{"compound": "tetragonal YCo₂Ge₂", "space_group": "I4/mmm", "method": "DFT-r2SCAN", "calculated energy band gap [eV]": 0.00}
{"compound": "monoclinic Sr₅Cu", "space_group": "Cm", "method": "DFT-r2SCAN", "net magnetic moment μ [Bohr magnetons per atom]": 0.10}
{"compound": "monoclinic Sc₂AlNbO₇", "space_group": "C2/m", "system": "100% unlike-species pairs, C2/m ordering", "method": "HSE06+BSE", "ground-state direct-exciton binding energy [eV]": 1.063, "optical gap (lowest bright exciton) [eV]": 4.413, "strong-absorption edge at α = 10 × 10⁴ cm⁻¹ [eV]": 4.514, "reflectivity R(λ = 589 nm) [%]": 10.84, "refractive index n (λ = 589 nm)": 1.982}
{"compound": "cubic Sn₃Bi₄", "space_group": "P-43m", "method": "DFT-HSE06", "calculated minimum vertical gap between the valence and conduction bands [eV]": 0.40, "calculated band-gap energy (incl. SOC) [eV]": 0.00}
{"compound": "monoclinic C₂H₆SeSCl₂", "space_group": "P2₁", "method": "r2SCAN+rVV10", "principal EFG component Vzz at the Se site [×10²¹ V/m²]": -92.2, "asymmetry parameter of the electric field gradient at Se": 0.22, "principal EFG component Vzz at the S site [×10²¹ V/m²]": -17.0, "asymmetry parameter of the electric field gradient at S": 0.06, "magnitude of the S quadrupole coupling constant [MHz]": 28.6, "highest pure quadrupole resonance frequency of sulfur [MHz]": 14.3}
{"compound": "monoclinic CoGa₂F₉", "space_group": "C2/m", "system": "(100) face, outermost layer a half-occupied layer of F, subsurface Ga", "method": "r2SCAN+U", "mean of the two principal surface stresses (tension positive) [N/m]": 0.8}
{"compound": "tetragonal Pd₉Ga₂Sn", "space_group": "P4/mmm", "method": "DFT-r2SCAN", "real part of the relative permittivity at 633 nm": -6.6, "imaginary part of the dielectric function at 633 nm": 37}
{"compound": "orthorhombic Cs₂RbSrF₅", "space_group": "Immm", "method": "DFT-r2SCAN", "conduction-band effective mass along b [m_0]": 0.49, "electron m* (∥ a) [m_0]": 0.50, "me* along c [m_0]": 0.60}
{"compound": "orthorhombic CdZn₃S₃Se", "space_group": "Pma2", "system": "neutral vacant zinc site (VZn) (next to 3 S and 1 Se), supercell size: 32 atoms", "method": "DFT-PBEsol", "remark": "doubtful: the moment doesn't fit the electron count, so bands are partly filled on this k-mesh", "total magnetization of the cell [Bohr magnetons]": 0.873, "maximum site-projected spin moment [Bohr magnetons]": 0.138}
{"compound": "tetragonal Pt₅AlP", "space_group": "P4/mmm", "system": "conduction electrons", "method": "r2SCAN + spin-orbit coupling", "remark": "The undoped crystal's own electrons and holes change the coefficient by 10 μV/K or more up to 10²¹ per cm³ at 300 K, up to 10²¹ at 600 K and up to 10²¹ at 900 K, and the second set's often at heavier doping and lower temperature too. Those values hang on the overlap, and on giving electrons and holes the same relaxation time. r2SCAN can close a real gap. HSE06 gives these bands no gap", "300 K Seebeck coefficient when doped to 1e+18 carriers per cubic centimeter [uV/K]": -2, "300 K Seebeck coefficient when doped to 1e+19 carriers per cubic centimeter [uV/K]": -2, "300 K Seebeck coefficient when doped to 1e+20 carriers per cubic centimeter [uV/K]": -2, "300 K Seebeck coefficient when doped to 1e+21 carriers per cubic centimeter [uV/K]": -6}
{"compound": "orthorhombic RbLaF₄", "space_group": "Pnma", "system": "(100) face, outermost layer a half-occupied layer of F, subsurface F", "method": "DFT-r2SCAN", "outward displacement of the outermost F atoms relative to the slab centre [Å]": -0.26}
{"compound": "Na5YW4O16", "space_group": "I41/a", "method": "DFT-r2SCAN", "principal EFG component Vzz at the Y site [×10²¹ V/m²]": -2.02, "asymmetry parameter of the electric field gradient at Y": 0.00, "principal EFG component Vzz at the W site [×10²¹ V/m²]": -17.5, "asymmetry parameter of the electric field gradient at W": 0.18}